First-principles data

Ni7Te6O18Cl2 [R-3] | r²SCAN+U | zz component of the Te electric-field-gradient tensor in its principal axis system: -46.8 ×10²¹ V/m² | (V_xx − V_yy)/V_zz at the Te site: 0.45 | zz component of the Cl electric-field-gradient tensor in its principal axis system: 1.18 ×10²¹ V/m² | (V_xx − V_yy)/V_zz at the Cl site: 0.00 | Cl quadrupolar coupling magnitude: 2.33 MHz | maximum chlorine nuclear quadrupole resonance (NQR) frequency: 1.17 MHz
SnCa6O8 [P6_3/mmc] | HSE06 | theoretical energy gap: 4.7 eV
GaBa2Si [Amm2] | r2SCAN | magnetization: 0.051 T | DOS spin polarization at E_F: -23 %
Pt2PdMgO6 [Cmmm], interstitial H atom (H(i)) | HSE06 (remark: further charges may be stable) | donor level (0/+1) above E_v: 1.93 eV | donor ionization energy (0/+1): 0.24 eV
Cd7Se6Te [R3m] | HSE06 | cell volume per atom: 30 A^3/atom
Er2DyCs3Se6 [C2/m] | HSE06 (remark: 4f levels left out) | theoretical energy gap: 2.6 eV
PbSi7C8 [P-4m2] | PBEsol | C33: 343.1 GPa | C44: 187.6 GPa | isotropic Poisson ratio (VRH): 0.195 | speed of sound (longitudinal, polycrystalline): 9.388 km/s | polycrystalline transverse sound velocity: 5.780 km/s | Debye temperature (elastic): 850.3 K
InNa3Cl6 [P-31c] | r²SCAN and r²SCAN+rVV10 | total (electronic + ionic) dielectric constant: 5